Simulation summary

Within PBEsol, Mg2ZnO3 in I4/mmm is found to have a unit-cell volume (12 atoms) of 114.0 Å³. tetragonal CrCo<sub>5</sub>Cu<sub>2</sub> intermetallic in I4/mmm was studied in MACE-MPA-0 (machine-learned potential), where its cell volume V equals 178.5 Å³ and its number of atoms in the cell equals 16. Within PBE, trigonal AgCr<sub>2</sub>K<sub>2</sub>O<sub>8</sub>Rb in P-3m1 is found to have a unit-cell volume (Z = 1) of 240.5 Å³ and a volume per atom of 17.18 Å³. cubic Fe<sub>3</sub>Ga intermetallic in Pm-3n was studied in r2SCAN, where its conventional cell volume equals 98.64 Å³, its number of atoms in the cell equals 8 and its volume per atom equals 12.33 Å³. monoclinic AlCaN<sub>3</sub>Si in P2<sub>1</sub> was studied in r2SCAN, where its cell volume V (12 atoms) equals 140.2 Å³. Within r2SCAN, tetragonal GeSU in I4/mmm (remark: doubtful) is found to have a volume of the conventional unit cell of 251.6 Å³ and a number of formula units Z of 4. Within MEAM (force field), orthorhombic PtCu<sub>2</sub> intermetallic in Immm is found to have a unit cell volume of 77.92 Å³, a number of atoms in the cell of 6 and a volume per atom of 12.99 Å³. Within r2SCAN, B2 AlCo is found to have a volume of the unit cell of 22.46 Å³ and a number of formula units Z of 1. cubic copper titanium selenide (Cu<sub>4</sub>TiSe<sub>4</sub>) in P-43m was studied in r2SCAN, where its cell volume V (Z = 1) equals 176.9 Å³. cubic PdGa intermetallic in Pm-3m was studied in PBEsol, where its unit cell volume (Z = 1) equals 28.76 Å³ and its volume per atom equals 14.38 Å³. monoclinic K<sub>3</sub>NaO<sub>10</sub>S<sub>4</sub> in Pm was studied in r²SCAN+D3(BJ), where its cell volume equals 286.1 Å³ and its number of atoms in the cell equals 18. hexagonal Be<sub>5</sub>Hf intermetallic in P6/mmm was studied in PBEsol, where its conventional cell volume (6 atoms) equals 59.40 Å³.